Calculated properties

crystal & symmetry & case & theory & remark & low-frequency dielectric constant & expt. \\
\hline
tetragonal MnCsAs & P4/nmm, tetragonal & - & r2SCAN+rVV10 and HSE06 & - & 10 & - \\
orthorhombic ZrSrSi₂O₇ & Cmcm, orthorhombic & - & DFT (r2SCAN) & - & 10 & - \\
monoclinic Al₂RbCsS₄ & C2, monoclinic & - & DFT-PBEsol & - & 9 & - \\
orthorhombic SnCa₃F₂ & Cmcm, orthorhombic & +0.8% biaxial strain in the (001) plane & DFT (r2SCAN) & - & 22 & - \\
ZnAl2SeS3 & P1 & - & DFT (r2SCAN) & - & 8 & - \\
BeSe & P42/mnm & - & DFT (r2SCAN) & - & 7 & - \\
monoclinic PtGeSe₄ & C2/m, monoclinic & - & r2SCAN and r2SCAN+rVV10 & - & 18 & - \\
rhombohedral ordered In₀.₂Ga₀.₈P & R3m, rhombohedral & +2% uniaxial strain along [0001] & DFT-PBEsol & doubtful & 13 & - \\
powellite (MoCaO₄) & - & - & DFT (r2SCAN) & - & 11 & static permittivity = 10.8 (ceramic, microwave frequency) \\
trigonal SnTi₂O₆ & P3̄1m, trigonal & - & r2SCAN+rVV10 & - & 41 & - \\
PbCuAsO4 & P-1 & - & DFT (r2SCAN) & - & 13 & - \\
orthorhombic Gd₂SrO₄ & Pnma, orthorhombic & - & DFT-PBEsol & - & 24 & - \\
hexagonal GaTe & - & - & r2SCAN and r2SCAN+rVV10 & - & 10 & GaTe (C2/m): static permittivity = 9.7 (along c) \\
orthorhombic Ga₂SrSe₂Te₂ & Cccm, orthorhombic & - & DFT-PBEsol & doubtful & 13 & - \\
CsNaLiF3 & I4mm & - & DFT (r2SCAN) & - & 28 & - \\
half-Heusler RuZrTe & - & - & DFT (r2SCAN) & - & 26 & - \\
orthorhombic Ag₂RbKO₄ & Amm2, orthorhombic & - & DFT (r2SCAN) & - & 7 & - \\
tetragonal Ca₂SeF₂ & I4/mmm, tetragonal & - & DFT (r2SCAN) & - & 14 & - \\
KV3O8 & P21/m & - & DFT (r2SCAN) & - & 17 & - \\
pyrochlore Ca₂Sb₂O₇ & - & - & DFT (r2SCAN) & - & 12 & - \\
β-HgB₄O₇ & - & - & DFT (r2SCAN) & - & 13 & - \\
orthorhombic CdCa₂As₂ & Cmc2₁, orthorhombic & - & r2SCAN and r2SCAN+rVV10 & - & 17 & - \\
tetragonal TaHfYO₆ & P4₂nm, tetragonal & - & DFT (r2SCAN) & - & 29 & - \\
α-Ge & - & - & DFT (r2SCAN) & - & 18 & static permittivity = 16 (diamond, 300 K) \\